When ordered GaSe0.25S0.75 (P1, No. 1) is calculated with evGW0@r²SCAN, the calculated band gap is 2.7 eV.